Calculated properties

formula  space group  theory  intraband plasma frequency [eV]  root-mean-square Fermi velocity [×10⁵ m/s]  bulk resistivity × electron mean free path [×10⁻¹⁶ Ω m²]  minimum plasma frequency [eV]  plasma frequency along the direction where it is highest [eV]  ρ_0λ along the best axis [×10⁻¹⁶ Ω m²]
hafnium titanium nitride Hf12TiN7  No. 148  r2SCAN meta-GGA  2.15  2.20  25.1  2.03  2.39  20.5
intermetallic LaZn2Al2  No. 129  r2SCAN meta-GGA  4.65  7.46  17.6  3.99  4.95  16.2
Y4GeBi2Se  P2/m  r2SCAN+rVV10  2.00  5.47  70.8  1.81  2.27  59.9
SrRh6Sn3Sb  P-6m2  r2SCAN meta-GGA  3.30  4.69  21.8  2.99  3.45  20.3
intermetallic BaMgCu2  No. 166  r2SCAN meta-GGA  4.86  6.18  14.2  3.55  5.39  12.2
scandium zirconium iron germanide Sc2ZrFe4Ge4  No. 71  r2SCAN meta-GGA  1.46  1.63  40.1  1.13  1.72  30.8
europium osmium phosphide EuOs2P2  No. 139  r2SCAN meta-GGA  3.64  4.42  17.4  3.52  3.87  14.8
zinc indium selenide Zn4InSe5  No. 160  r2SCAN+rVV10  0.50  1.49  352  0.17  0.61  241
intermetallic BaZnInBi2  No. 12  r2SCAN+rVV10  2.98  6.74  40.6  1.10  4.61  19.2
ScPTe  No. 62  r2SCAN meta-GGA  0.48  2.26  554  0.44  0.52  441
intermetallic MgZrSn  No. 129  r2SCAN meta-GGA  3.24  4.66  23.1  2.58  4.27  15.3
intermetallic YScAu4  No. 123  r2SCAN meta-GGA  4.43  6.52  17.2  4.20  4.54  16.6
intermetallic YPd9Bi2  No. 123  r2SCAN meta-GGA  2.86  3.74  25.1  2.16  3.15  20.4
intermetallic MgBi2  No. 12  r2SCAN+rVV10  6.32  10.8  14.4  4.55  7.63  10.6
intermetallic Y3Mg3Ir2Zn  No. 189  r2SCAN meta-GGA  3.46  4.15  19.7  2.66  4.66  11.1
sodium lead iridium oxide NaPb2IrO6  No. 146  r2SCAN meta-GGA  1.09  1.66  80.9  0.53  1.28  58.5